## Rh2AuSn2 (P4/mbm, No. 127)
r2SCAN results
energy above hull: 61 meV/atom
cohesive energy: 4.49 eV/atom
states at Fermi level: 0.49 per eV per atom
unenhanced Sommerfeld coefficient: 5.80 mJ/(mol K²)
density: 12.09 g/cm³
formation energy with spin-orbit coupling: -0.319 eV/atom